ZnTi<sub>4</sub>SiN<sub>2</sub> (P-6m2, hexagonal); r²SCAN; formation energy relative to the convex hull 78 meV per atom; cohesive energy 5.53 eV/atom; D(E<sub>F</sub>) 0.53 per eV per atom; Sommerfeld constant without mass enhancement 10.08 mJ/(mol K²); density 5.14 g/cm^3
Bi<sub>2</sub>Sc<sub>2</sub>Ca<sub>2</sub>As (I4/mmm, tetragonal); r2SCAN+rVV10; formation energy relative to the convex hull 120 meV per atom; cohesive energy 4.03 eV/atom; D(E<sub>F</sub>) 0.67 per eV per atom; Sommerfeld constant without mass enhancement 10.99 mJ/(mol K²); density 5.40 g/cm^3; heat of formation with spin-orbit effects included -1.009 eV/atom
AuLiK<sub>3</sub>O<sub>4</sub> (C2/c, monoclinic); r²SCAN; formation energy relative to the convex hull 21 meV per atom; cohesive energy 3.34 eV/atom; D(E<sub>F</sub>) 0.80 per eV per atom; Sommerfeld constant without mass enhancement 16.92 mJ/(mol K²); density 4.36 g/cm^3; heat of formation with spin-orbit effects included -1.259 eV/atom
Ba2Ag4In3Sn (P-4m2); r²SCAN; formation energy relative to the convex hull 48 meV per atom; cohesive energy 2.96 eV/atom; D(E<sub>F</sub>) 0.54 per eV per atom; Sommerfeld constant without mass enhancement 12.8 mJ/(mol K²); density 7.19 g/cm^3; heat of formation with spin-orbit effects included -0.364 eV/atom